First-principles data

Formula  Space group  Case  Method  Result
rhombohedral Al4NiCo2Ir  R-3m, no. 166  -  PBEsol+DMFT  electronic heat capacity coefficient γ 30.336 mJ/(mol K²)
hexagonal AgTe2  P6_3/mmc, no. 194  -  r2SCAN+rVV10  energy above hull 54 meV/atom; cohesive energy 2.71 eV/atom; states at Fermi level 0.46 per eV per atom; unenhanced Sommerfeld coefficient 3.27 mJ/(mol K²); density 6.56 g/cm³; formation energy with spin-orbit coupling 0.009 eV/atom
rhombohedral molybdenum(III) oxide (Mo2O3)  R-3c, no. 167  -2% [11-20] uniaxial strain  PBEsol+DMFT  electronic heat capacity coefficient γ 0.920 mJ/(mol K²)
rhombohedral PtY8As3Te4  R-3m, no. 166  -  r2SCAN+rVV10  energy above hull 41 meV/atom; cohesive energy 5.42 eV/atom; states at Fermi level 0.39 per eV per atom; unenhanced Sommerfeld coefficient 14.9 mJ/(mol K²); density 6.34 g/cm³; formation energy with spin-orbit coupling -1.666 eV/atom